## MnSTe (space group P3m1, #156)
r2SCAN+rVV10 results
ε2^inter(3 eV): 9.5
ε2^inter(5 eV): 5.3

## Hf5ZrN4 (space group C2/m)
r2SCAN results
ε2^inter(3 eV): 11
ε2^inter(5 eV): 5.1

## CsCuPaS4 (space group P2_1/m, #11)
r2SCAN+rVV10 results
ε2^inter(0.5 eV): 0.00
ε2^inter(0.75 eV): 0.37
ε2^inter(1 eV): 2.1
ε2^inter(1.25 eV): 2.7
ε2^inter(1.5 eV): 4.0
ε2^inter(2 eV): 9.2

## AuNbPtZn (space group P4mm, #99)
r2SCAN results
ε2^inter(0.5 eV): 68
ε2^inter(0.75 eV): 47
ε2^inter(1 eV): 35
ε2^inter(1.25 eV): 31
ε2^inter(1.5 eV): 26
ε2^inter(2 eV): 17

## V3Mn2Rh (space group P4/mmm)
r2SCAN results
ε2^inter(0.5 eV): 90
ε2^inter(0.75 eV): 47
ε2^inter(1 eV): 30
ε2^inter(1.25 eV): 28
ε2^inter(1.5 eV): 28
ε2^inter(2 eV): 22

## Ga3MnRh2Ti3 (space group P-62m, #189)
r2SCAN results
ε2^inter(0.5 eV): 28
ε2^inter(0.75 eV): 23
ε2^inter(1 eV): 18
ε2^inter(1.25 eV): 15
ε2^inter(1.5 eV): 19
ε2^inter(2 eV): 29

## CuHfRuSc (space group P4mm, #99)
r2SCAN results
ε2^inter(0.5 eV): 6.8
ε2^inter(0.75 eV): 16
ε2^inter(1 eV): 21
ε2^inter(1.25 eV): 18
ε2^inter(1.5 eV): 19
ε2^inter(2 eV): 16

## PtTc3 (space group P6_3/mmc, #194)
r2SCAN results
ε2^inter(0.5 eV): 45
ε2^inter(0.75 eV): 57
ε2^inter(1 eV): 55
ε2^inter(1.25 eV): 39
ε2^inter(1.5 eV): 41
ε2^inter(2 eV): 45

## Y4Au3Al (space group Pmm2)
r2SCAN results
ε2^inter(0.5 eV): 66
ε2^inter(0.75 eV): 41
ε2^inter(1 eV): 36
ε2^inter(1.25 eV): 32
ε2^inter(1.5 eV): 22
ε2^inter(2 eV): 13

## HfMg14Zn (space group P-6m2, #187)
r2SCAN results
ε2^inter(0.5 eV): 152
ε2^inter(0.75 eV): 118
ε2^inter(1 eV): 74
ε2^inter(1.25 eV): 48
ε2^inter(1.5 eV): 34
ε2^inter(2 eV): 17

## BaIn6Mg (space group P4/mmm, #123)
r2SCAN results
ε2^inter(3 eV): 12
ε2^inter(5 eV): 3.0

## NdS2 (space group P4/nmm, #129)
r2SCAN results
ε2^inter(3 eV): 1.6
ε2^inter(5 eV): 9.8